* orthorhombic PtRhNb in Cmcm: DFT (r2SCAN) mean interband ε2 from 800 to 2500 nm 44
* orthorhombic ZrPS in Immm: DFT (r2SCAN) mean interband ε2 from 800 to 2500 nm 7.1
* tetragonal GaMoHf2 in P4/mmm: DFT (r2SCAN) mean interband ε2 from 800 to 2500 nm 24
* hexagonal Sn4Rh6La in P-6m2: DFT (r2SCAN) mean interband ε2 from 800 to 2500 nm 35
* monoclinic SnZn2Au8 in C2/m: DFT (r2SCAN) mean interband ε2 from 800 to 2500 nm 55
* tetragonal Al3CuNd in I4mm: DFT (r2SCAN) mean interband ε2 from 800 to 2500 nm 34
* hexagonal Cr2ScB6 in P6/mmm: DFT (r2SCAN) mean interband ε2 from 800 to 2500 nm 32
* monoclinic IrSc2Ge in P21/m: DFT (r2SCAN) mean interband ε2 from 800 to 2500 nm 24
* Y2Pt6B in R-3m: DFT (r2SCAN) mean interband ε2 from 800 to 2500 nm 28
* tetragonal GaZn2PtRh4 in P4/mmm: DFT (r2SCAN) mean interband ε2 from 800 to 2500 nm 44
* tetragonal Pd2FeTi in P4/mmm: DFT (r2SCAN) mean interband ε2 from 800 to 2500 nm 30
* SrLa4As5 in Immm: r2SCAN+rVV10 mean interband ε2 from 800 to 2500 nm 7.3
* YAuSn in P63mc: DFT (r2SCAN) mean interband ε2 from 800 to 2500 nm 12
* tetragonal BiRuAsO in P4/nmm: DFT (r2SCAN) mean interband ε2 from 800 to 2500 nm 9.8
* orthorhombic Sn2GaPd8 in Immm: DFT (r2SCAN) mean interband ε2 from 800 to 2500 nm 37
* Ti2CrIn in P4/mmm: DFT (r2SCAN) mean interband ε2 from 800 to 2500 nm 25
* orthorhombic PtMo in Pmma: DFT (r2SCAN) mean interband ε2 from 800 to 2500 nm 44
* tetragonal Pt5Rh3 in P4/mmm: DFT (r2SCAN) mean interband ε2 from 800 to 2500 nm 85
* monoclinic PdTa2Se2S4 in C2/m: r2SCAN+rVV10 mean interband ε2 from 800 to 2500 nm 4.5
* Mg2PdSi2 in C2/m: DFT (r2SCAN) mean interband ε2 from 800 to 2500 nm 24
* hexagonal Mn3HfB2 in P6/mmm: DFT (r2SCAN) mean interband ε2 from 800 to 2500 nm 31
* trigonal SnPt2Se3 in P-3m1: DFT (r2SCAN) mean interband ε2 from 800 to 2500 nm 32
* L10 GaTi: DFT (r2SCAN) mean interband ε2 from 800 to 2500 nm 20
* hexagonal Pd8LaBaB2 in P6/mmm: DFT (r2SCAN) mean interband ε2 from 800 to 2500 nm 37